Q: What does r²SCAN give for cadmium thiogallate (CdGa2S4)?
A: The C_V,m at 50 K is 44.8 J/(mol K), the C_V,m at 100 K is 89.6 J/(mol K), the C_V,m at 200 K is 139.3 J/(mol K), the C_V,m at 298 K is 156.8 J/(mol K), the C_V,m at 600 K is 169.4 J/(mol K) and the C_V,m at 1000 K is 172.9 J/(mol K).
When it is measured, the heat capacity is 162 J/(mol K) (300 K).

Task: estimate the r²SCAN result for Zr2Pt2Zn3 (C2/m).
Answer: distance to the convex hull 16 meV per atom, cohesive energy of the solid 4.66 eV atom⁻¹, electronic DOS g(E_F) 0.46 per eV per atom, bare electronic specific heat coefficient γ 7.63 mJ/(mol K²), mass density 10.79 g/cc and E_form (SOC) -0.774 eV atom⁻¹

Task: estimate the r²SCAN result for V5MnFe6 (#65).
Answer: distance to the convex hull 69 meV per atom, cohesive energy of the solid 4.62 eV atom⁻¹, electronic DOS g(E_F) 0.70 per eV per atom, bare electronic specific heat coefficient γ 19.7 mJ/(mol K²) and mass density 7.11 g/cc

Task: estimate the PET-OMAD-S (machine-learned potential) result for CaCdO2 (R-3m).
Answer: entropy at 298.15 K 97.36 J/(mol K)

Task: estimate the r²SCAN+U result for SrCrP2O7 (#14).
Answer: C_V,m at 50 K 31 J/(mol K), C_V,m at 100 K 80 J/(mol K), C_V,m at 200 K 143 J/(mol K), C_V,m at 298 K 182 J/(mol K), C_V,m at 600 K 238 J/(mol K) and C_V,m at 1000 K 260 J/(mol K)

Task: estimate the r²SCAN result for Ca5Cu4 (P21/c).
Answer: distance to the convex hull 39 meV per atom, cohesive energy of the solid 2.95 eV atom⁻¹, electronic DOS g(E_F) 0.50 per eV per atom, bare electronic specific heat coefficient γ 10.53 mJ/(mol K²) and mass density 3.31 g/cc

Q: What does r²SCAN give for CeCu4Al (#65)?
A: The distance to the convex hull is 0.0 meV per atom, the cohesive energy of the solid is 4.12 eV atom⁻¹, the electronic DOS g(E_F) is 0.67 per eV per atom, the bare electronic specific heat coefficient γ is 9.48 mJ/(mol K²) and the mass density is 7.40 g/cc.
When CeCu4Al (P6/mmm) is measured, the Sommerfeld coefficient is 2200.2 mJ/(mol K²).

Task: estimate the r²SCAN+rVV10 result for BiTaF8 (#11).
Answer: vib. entropy (50 K) 40 J/(mol K), vib. entropy (100 K) 101 J/(mol K), vib. entropy (200 K) 206 J/(mol K), vib. entropy (298 K) 284 J/(mol K), vib. entropy (600 K) 442 J/(mol K) and vib. entropy (1000 K) 565 J/(mol K)

Q: What does r²SCAN give for Ba2MgSi2O7 (#113)?
A: The vib. entropy (50 K) is 20 J/(mol K), the vib. entropy (100 K) is 67 J/(mol K), the vib. entropy (200 K) is 160 J/(mol K), the vib. entropy (298 K) is 235 J/(mol K), the vib. entropy (600 K) is 406 J/(mol K) and the vib. entropy (1000 K) is 547 J/(mol K).

Task: estimate the r²SCAN result for CaY2In2 (P4/mbm).
Answer: distance to the convex hull 40 meV per atom, cohesive energy of the solid 3.55 eV atom⁻¹, electronic DOS g(E_F) 0.55 per eV per atom, bare electronic specific heat coefficient γ 6.45 mJ/(mol K²) and mass density 5.05 g/cc

Q: What does r²SCAN+DMFT at 600 K with a fixed double counting give for NiPd4 (#164) (double counting: fixed, bands: r2scan, kelvin: 600)?
A: The magnetic-ion PDOS normalized to the total DOS at the poorer DMFT gap edge (0 when the gap is absent or determined by a wide band) is 0.00 % and the electronic heat capacity coefficient by DMFT is 43.5 mJ/(mol K²).

Q: What does r²SCAN+rVV10 give for C16H14K2N6O5 (#5)?
A: The vib. entropy (50 K) is 77 J/(mol K), the vib. entropy (100 K) is 189 J/(mol K), the vib. entropy (200 K) is 370 J/(mol K), the vib. entropy (298 K) is 520 J/(mol K), the vib. entropy (600 K) is 916 J/(mol K) and the vib. entropy (1000 K) is 1316 J/(mol K).

Task: estimate the r²SCAN result for Ba2Ga3Sn (#69).
Answer: distance to the convex hull 0.0 meV per atom, cohesive energy of the solid 3.29 eV atom⁻¹, electronic DOS g(E_F) 0.29 per eV per atom, bare electronic specific heat coefficient γ 4.14 mJ/(mol K²), mass density 5.48 g/cc and E_form (SOC) -0.650 eV atom⁻¹

Task: estimate the r²SCAN+rVV10 result for CsCe2S6 (#71).
Answer: distance to the convex hull 15 meV per atom, cohesive energy of the solid 4.81 eV atom⁻¹, electronic DOS g(E_F) 0.53 per eV per atom, bare electronic specific heat coefficient γ 11.16 mJ/(mol K²) and mass density 3.91 g/cc

Task: estimate the r²SCAN+rVV10 result for amorphous In72Hf28 oxide (remark: a learned potential made the glass).
Answer: S_vib(300 K) 2.66 k_B per atom and phonon zero-point energy 61.6 meV per atom

Task: estimate the r²SCAN+rVV10 result for Rb2K3BaBr6 (C2/m).
Answer: distance to the convex hull 59 meV per atom, cohesive energy of the solid 3.21 eV atom⁻¹, electronic DOS g(E_F) 0.27 per eV per atom, bare electronic specific heat coefficient γ 7.8 mJ/(mol K²) and mass density 3.37 g/cc